Computed values

Y4PNS2 (space group P2/m) | DFT (r2SCAN) | elastic stiffness C46 20.7 GPa
SrLa$_{2}$Te$_{4}$ (space group Cmcm) | r2SCAN+rVV10 | elastic stiffness C11 73.8 GPa | elastic stiffness C12 29.7 GPa | elastic stiffness C13 24.8 GPa | elastic stiffness C22 56.8 GPa | elastic stiffness C23 33.4 GPa | elastic stiffness C33 59.2 GPa
MoFe$_{4}$Cu (space group F$\bar{4}$3m) | DFT (r2SCAN) | elastic stiffness C11 282 GPa | elastic stiffness C12 121 GPa | elastic stiffness C44 123 GPa
half-Heusler GdPdBi | r2SCAN+rVV10 | elastic stiffness C11 145 GPa | elastic stiffness C12 60.3 GPa | elastic stiffness C44 42.0 GPa
Sr$_{2}$Au$_{3}$Zn$_{4}$Al (space group P$\bar{4}$m2) | DFT (r2SCAN) | elastic stiffness C11 95.0 GPa | elastic stiffness C12 44.3 GPa | elastic stiffness C13 65.3 GPa | elastic stiffness C33 108 GPa | elastic stiffness C44 23.8 GPa | elastic stiffness C66 16.0 GPa
C30H28N2O14Zn3 (space group P-1) | r2SCAN+rVV10 | elastic stiffness C11 45.9 GPa | elastic stiffness C12 14.6 GPa | elastic stiffness C13 30.4 GPa | elastic stiffness C22 21.5 GPa | elastic stiffness C23 19.4 GPa | elastic stiffness C33 72.3 GPa
Mn$_{3}$(P$_{2}$O$_{7}$)$_{2}$ (space group P1) | r2SCAN+U | elastic stiffness C11 113 GPa | elastic stiffness C12 41.1 GPa | elastic stiffness C13 36.1 GPa | elastic stiffness C22 130 GPa | elastic stiffness C23 31.0 GPa | elastic stiffness C33 50.4 GPa
Sr$_{4}$Te$_{2}$SeS (space group P2/m) | r2SCAN+rVV10 | elastic stiffness C11 76.5 GPa | elastic stiffness C12 21.8 GPa | elastic stiffness C13 29.1 GPa | elastic stiffness C22 76.5 GPa | elastic stiffness C23 29.2 GPa | elastic stiffness C33 69.5 GPa